Task: estimate the r2SCAN meta-GGA result for monoclinic N<sub>2</sub>S<sub>3</sub>Tm<sub>4</sub> in C2/m (remark: 4f moments left out).
Answer: net moment per formula unit 0.00 μB

Task: estimate the r2SCAN+rVV10 result for orthorhombic AsLiMoO<sub>6</sub> in Pna2<sub>1</sub>.
Answer: net moment per formula unit 0.00 μB

Q: What does SOGGA give for ThCr2Si2-type Co<sub>2</sub>Si<sub>2</sub>Sm (remark: other calculations of this phase find no net moment)?
A: The net moment per formula unit is 5.67 μB.

Task: estimate the r2SCAN meta-GGA result for langbeinite-type Mg<sub>2</sub>O<sub>12</sub>Rb<sub>2</sub>W<sub>3</sub>.
Answer: net moment per formula unit 0.00 μB

Q: What does r2SCAN meta-GGA give for monoclinic Hf<sub>2</sub>KLaO<sub>12</sub>Te<sub>2</sub> in Pc?
A: The net moment per formula unit is 0.00 μB.

Task: estimate the r2SCAN+rVV10 result for cubic perovskite FeO<sub>3</sub>Sr in Pm-3m.
Answer: net moment per formula unit 3.91 μB

Task: estimate the DFT (PBE) result for hexagonal LiMoO<sub>4</sub>Rb in P6<sub>3</sub>.
Answer: net moment per formula unit 0.00 μB

Q: What does PBE+U give for monoclinic K<sub>2</sub>Mn<sub>3</sub>O<sub>4</sub> in C2/c?
A: The net moment per formula unit is 0.00 μB.